Simulation summary

| Crystal | Case | Functional | Remark | Effective U for charge state 0 [eV] | Effective U for charge state -1 [eV] | Effective U for charge state -2 [eV] |
|---|---|---|---|---|---|---|
| amorphous Nb2O5 | Ru on Nb's site, mean over sites | hybrid DFT (HSE06) | this method failed its lab check; a learned potential made the glass | 0.76 | 0.56 | 0.55 |